{"compound": "As3Ba3In", "space_group": "Pnma", "method": "r2SCAN with spin–orbit coupling", "VB spin splitting [meV]": 0.00, "valence-band spin-splitting coefficient α [eV Å]": 0.00, "spin splitting of the conduction band [meV]": 0.00, "spin-splitting coefficient α_CB [eV Å]": 0.00}
{"compound": "interface between Ni(111) and ZrO2-terminated cubic perovskite-structured BaZrO3(001)", "method": "r2SCAN+rVV10", "remark": "this method failed a lab check: a work of adhesion's change between two substrates", "work of separation W_sep [J/m2]": 1.56, "metal–substrate work of adhesion W_a (not exceeding 2σ_metal) [J/m2]": 1.56, "Young–Dupré contact angle [deg]": 112}
{"compound": "Au2Sc2Zr", "space_group": "P4/mbm", "method": "r²SCAN", "free-carrier plasma frequency [eV]": 2.35, "v_F,rms [×10⁵ m/s]": 2.40, "product of resistivity and mean free path [×10⁻¹⁶ Ω m²]": 23.1, "minimum plasma frequency [eV]": 2.29, "ω_p,max [eV]": 2.47, "ρλ product along the best axis [×10⁻¹⁶ Ω m²]": 22.5}
{"compound": "(100)-oriented CdSeTe2Zn2 surface", "space_group": "I-4m2", "system": "4.3 Å thin film", "method": "HSEsol", "calculated VBM–CBM gap [eV]": 2.57}
{"compound": "CMgTa2", "space_group": "R-3m", "method": "PET-OMAD-S (machine-learned potential)", "C44 [GPa]": 64.69, "Poisson's ratio (Hill)": 0.255, "longitudinal sound velocity v_l (polycrystalline) [km s⁻¹]": 4.717, "polycrystalline shear wave velocity [km s⁻¹]": 2.705, "Debye temperature derived from elastic moduli [K]": 359.9}
{"compound": "amorphous Ta39Ti29B24Nb8", "method": "r²SCAN", "remark": "a learned potential made the glass; this method failed its lab check", "κ_tot at 100 K [W/m·K]": 1.76, "κ_tot at 150 K [W/m·K]": 2.51, "κ_tot at 200 K [W/m·K]": 3.23, "κ_tot at 250 K [W/m·K]": 3.93, "κ_tot at 400 K [W/m·K]": 6.05, "κ_tot at 500 K [W/m·K]": 7.49}
{"compound": "Au7In6Sn2", "space_group": "R3", "system": "point defect Zn_In (11-fold site), 1 of 12 replaced", "method": "HSE06", "density of states within about 0.4 eV of the Fermi energy [states/eV per atom]": 0.306}
{"compound": "V2RhPd", "space_group": "P4/mmm", "method": "r²SCAN", "rigidity modulus [GPa]": 97.4, "modulus of elasticity in tension [GPa]": 250, "Poisson's coefficient ν": 0.29, "calculated density [g/cm^3]": 9.33, "bulk modulus −V(∂P/∂V) [GPa]": 194, "Ranganathan–Ostoja-Starzewski anisotropy index": 1.1}
{"compound": "NiSe5SF2", "space_group": "P1", "method": "rev-vdW-DF2", "hole effective mass (harmonic mean over directions) [m_0]": 0.663}
{"compound": "VSe2 contact to ML TiS3", "method": "r2SCAN+rVV10", "unrelaxed W_sep [J/m2]": 0.306, "monolayer–substrate separation [angstrom]": 3.379, "contact work function [eV]": 5.189, "sheet-induced vacuum level shift [eV]": 0.012}
{"compound": "Au4TaZn5", "space_group": "P4/mmm", "method": "r²SCAN", "Re(ε) at 633 nm": -8.2, "optical dielectric constant (imaginary part, 633 nm)": 18}
{"compound": "MgZr", "space_group": "Pmmn", "method": "r²SCAN", "average Mg Bader charge [e]": 0.71, "average Zr Bader charge [e]": -0.71}